Calculated properties

crystal  symmetry  method  remark  result
La3PSeS  C2  PBEsol  -  cell volume V 313.7 Å³; number of atoms in the cell 12
ZnRuSr2O6  I4/m  SevenNet-0 (machine-learned potential)  -  cell volume V (20 atoms) 253.2 Å³; volume per atom 12.66 Å³
ReTa3Cs2O12  P4332  r2SCAN  -  cell volume V (Z = 4) 1132 Å³
SnS2 (tin(IV) sulfide)  Pnnm  PET-OMat-S (machine-learned potential)  -  cell volume V (Z = 2) 162.2 Å³; volume per atom 27.04 Å³
Al2HgCu2S5  Cm  r2SCAN  -  unit cell volume (20 atoms) 393.4 Å³
AlNi2Ag  F-43m  CHGNet 0.3.0 (machine-learned potential)  -  unit-cell volume 209.4 Å³; number of formula units Z 4; volume per atom 13.09 Å³
Na3TeF  Pm-3m  LDA  -  unit cell volume 95.48 Å³; number of formula units Z 1
Pt3S2  R32  r2SCAN  -  unit cell volume (hexagonal axes) 256.4 Å³; number of formula units Z 3; volume per atom 17.09 Å³
Sn4H6Cl10Ge4  P-1  r²SCAN+D3(BJ)  -  unit cell volume 589.4 Å³; number of atoms in the cell 24
VTaS2Se2  P3m1  PBE+D3(BJ)  -  unit cell volume (6 atoms) 114.5 Å³
C2F4  P21/c  rev-vdW-DF2  -  unit cell volume (12 atoms) 155.2 Å³
YGe2SbTe5  P3m1  rev-vdW-DF2  -  volume of the conventional unit cell 272.5 Å³; number of atoms in the cell 9; volume per atom 30.28 Å³
Cd3ZnSe4  P3m1  PET-OMAD-S+D3(BJ) (machine-learned potential)  -  volume of the unit cell (8 atoms) 206.6 Å³; volume per atom 25.82 Å³
KSi2P3  C2/c  r²SCAN+D4  -  cell volume V 2142 Å³; number of atoms in the cell 96
PdCaF4  I4/mcm  r2SCAN  -  cell volume V 321.8 Å³; number of formula units Z 4
Cu2CaGeS4  I-42m  MACE-MPA-0 (machine-learned potential)  -  unit-cell volume 333.8 Å³; number of atoms in the cell 16; volume per atom 20.86 Å³
CrB-type YGe  -  SevenNet-0 (machine-learned potential)  -  unit-cell volume 184.5 Å³; number of formula units Z 4
In2LaBO6  R32  PBE  -  volume of the conventional unit cell (hexagonal axes) 394.9 Å³; number of atoms in the cell 30
RhSc3S6  Fdd2  r²SCAN+rVV10  -  volume of the unit cell (Z = 8) 1577 Å³; volume per atom 19.71 Å³
ZnLuGe  P63/mmc  HSE06  doubtful: it relaxed to a cell whose proportions differ from the given one's by over 8%  unit cell volume 117.0 Å³; number of atoms in the cell 6
BaLiNa3  I4mm  r2SCAN  -  conventional cell volume 417.6 Å³; number of atoms in the cell 10; volume per atom 41.76 Å³
NaLaAg2(BO3)2  P21/c  HSE06  -  volume of the conventional unit cell (48 atoms) 633.1 Å³
Ni4RuPt3  Pmm2  MACE-MPA-0 (machine-learned potential)  -  unit cell volume 106.0 Å³; number of formula units Z 1
TiHf3O8  I-42m  r²SCANh  -  volume of the unit cell 259.9 Å³; number of formula units Z 2; volume per atom 10.83 Å³
Cs2PtI6 (cesium hexaiodoplatinate)  Fm-3m  r2SCAN  -  unit cell volume (36 atoms) 1547 Å³
Rh2ScLi  Fm-3m  r2SCAN  -  unit cell volume 230.6 Å³; number of formula units Z 4; volume per atom 14.41 Å³
RuTcZr2  Fm-3m  r2SCAN  -  volume of the unit cell (16 atoms) 278.6 Å³
zinc-blende GaSb  F-43m  SCAN  -  cell volume V (8 atoms) 227.7 Å³
Nb (niobium metal)  Fm-3m  r2SCAN  -  cell volume (4 atoms) 74.73 Å³
MgTmS2  Fd-3m  r2SCAN  -  unit cell volume 1198 Å³; number of atoms in the cell 64
hcp gold  -  r2SCAN  -  conventional cell volume 35.20 Å³; number of atoms in the cell 2; volume per atom 17.60 Å³
Al2TiLi  I4/mmm  r2SCAN  -  conventional cell volume (8 atoms) 127.4 Å³; volume per atom 15.93 Å³